## tetragonal Ba$_{4}$CaZn$_{5}$ (P4/mmm)
r²SCAN results
unit cell volume: 318.6 Å³
number of atoms in the cell: 10

## rhombohedral KLaTe$_{2}$ (R$\bar{3}$m)
PBEsol results
unit cell volume (hexagonal axes): 452.0 Å³
number of atoms in the cell: 12
volume per atom: 37.67 Å³

## monoclinic MgBi$_{2}$O$_{6}$ (C2/m)
AM05 results
unit cell volume (Z = 2): 255.3 Å³
volume per atom: 14.18 Å³

## tetragonal NaInS$_{2}$ (I$\bar{4}$2d)
PET-OMat-S (machine-learned potential) results
unit cell volume: 441.3 Å³
number of formula units Z: 4

## monoclinic Ti$_{2}$MoTe$_{6}$ (C2/m)
r2SCAN+rVV10 results
unit cell volume (Z = 2): 499.7 Å³
volume per atom: 27.76 Å³

## hexagonal PtGe (P6$_{3}$/mmc)
PBEsol results
unit cell volume: 67.75 Å³
number of atoms in the cell: 4

## AlBiSe2 (C2/c)
MACE-MPA-0 (machine-learned potential) results
unit cell volume: 411.4 Å³
number of formula units Z: 4
volume per atom: 25.71 Å³

## orthorhombic Ba$_{3}$MoN$_{4}$ (Pbca)
r²SCAN results
unit cell volume: 1377 Å³
number of atoms in the cell: 64

## monoclinic ZnBe$_{2}$Si$_{3}$N$_{6}$ (C2)
r²SCAN results
unit cell volume: 214.6 Å³
number of atoms in the cell: 24
volume per atom: 8.940 Å³

## SnSiGe2 (R3m)
PBE results
unit cell volume (hexagonal axes): 309.5 Å³
number of formula units Z: 3

## tetragonal Sr$_{2}$GaNbO$_{6}$ (I4/m)
HSE06 results
unit cell volume: 243.9 Å³
number of formula units Z: 2

## tetragonal Cs$_{2}$Mg$_{2}$Se$_{2}$S (I4/mmm)
HSE06 results
unit cell volume (14 atoms): 423.5 Å³

## trigonal TiV$_{2}$MoN$_{4}$ (P3m1)
r²SCAN results
unit cell volume: 73.48 Å³
number of atoms in the cell: 8
volume per atom: 9.185 Å³

## orthorhombic CoNiB$_{2}$ (Amm2)
r²SCAN results
unit cell volume: 62.01 Å³
number of atoms in the cell: 8
volume per atom: 7.751 Å³

## tetragonal WCo$_{2}$Ni (I4/mmm)
r2SCAN+rVV10 results
unit cell volume (8 atoms): 90.54 Å³

## orthorhombic GaSiHS (Pnma)
r²SCAN results
unit cell volume (Z = 4): 292.5 Å³